rhombohedral RbTaF₆ (R-3) was studied in DFT (r2SCAN), where its energy above the convex hull equals 0.0 meV atom⁻¹, its cohesive energy of the solid equals 5.27 eV per atom, its ρ equals 4.87 g cm⁻³ and its heat of formation with spin-orbit effects included equals -3.522 eV per atom.

Measurements on Ru2Ge3 (Pbcn) find a density of 9.23 g/cm³ (orthorhombic Ru2Ge3 type, X-ray density). orthorhombic Ru₂Ge₃ (Pbcn) was studied in DFT (r2SCAN), where its energy above the convex hull equals 0.0 meV atom⁻¹, its cohesive energy of the solid equals 5.17 eV per atom and its ρ equals 9.19 g cm⁻³.

Within r2SCAN+rVV10, monoclinic C₈H₁₆N₄O₅ (P2₁) is found to have an energy above the convex hull of 121 meV atom⁻¹, a cohesive energy of the solid of 4.50 eV per atom and a ρ of 1.54 g cm⁻³.

Within r2SCAN+rVV10, rhombohedral CsIn₂AcI₆ (R3) is found to have an energy above the convex hull of 98 meV atom⁻¹, a cohesive energy of the solid of 3.09 eV per atom, a ρ of 4.47 g cm⁻³ and a heat of formation with spin-orbit effects included of -1.205 eV per atom.

Within r2SCAN+rVV10, RbAgBaBr4 (P21/m) is found to have an energy above the convex hull of 47 meV atom⁻¹, a cohesive energy of the solid of 3.48 eV per atom and a ρ of 4.51 g cm⁻³.

Within r2SCAN+rVV10, CsKWSe4 (P21/m) is found to have an energy above the convex hull of 0.0 meV atom⁻¹, a cohesive energy of the solid of 3.98 eV per atom, a ρ of 4.76 g cm⁻³ and a heat of formation with spin-orbit effects included of -0.990 eV per atom.

Within r2SCAN+U, cubic Cu₆CoO₈ (Fm-3m) (remark: One compound that might be among its lowest competing phases, Cu5Co19O32 (structure by analogy, space group R3m, with 56 atoms in its primitive cell), went uncalculated, so the energy above the hull may be too low) is found to have an energy above the convex hull of 35 meV atom⁻¹.

Within DFT (r2SCAN), monoclinic Ca₂LuReO₆ (P2₁/c) is found to have an energy above the convex hull of 24 meV atom⁻¹, a cohesive energy of the solid of 6.22 eV per atom, a ρ of 7.09 g cm⁻³ and a heat of formation with spin-orbit effects included of -2.905 eV per atom.

tetragonal Na₂SrNpF₈ (I-4m2) was studied in DFT (r2SCAN), where its energy above the convex hull equals 0.0 meV atom⁻¹, its cohesive energy of the solid equals 5.04 eV per atom, its ρ equals 5.05 g cm⁻³ and its heat of formation with spin-orbit effects included equals -3.764 eV per atom.

monoclinic C₄H₁₂N₂O₆V₂ (P2₁/c) was studied in r2SCAN+U+rVV10, where its energy above the convex hull equals 138 meV atom⁻¹ and its ρ equals 2.09 g cm⁻³.

BiSF (P63mc) was studied in DFT (r2SCAN), where its energy above the convex hull equals 61 meV atom⁻¹, its cohesive energy of the solid equals 3.38 eV per atom, its ρ equals 6.61 g cm⁻³ and its heat of formation with spin-orbit effects included equals -1.204 eV per atom.

rhombohedral Rb₃La₃ZrSe₈ (R-3m) was studied in r2SCAN+rVV10, where its energy above the convex hull equals 31 meV atom⁻¹, its cohesive energy of the solid equals 4.81 eV per atom and its ρ equals 4.51 g cm⁻³.